First-principles data

According to DFT (r2SCAN), Mn2P2S7 (space group C2) (at 600 K) has a frequency below which phonons contribute 50% of κL of 33 cm⁻¹ and a frequency below which phonons contribute 90% of κL of 76 cm⁻¹.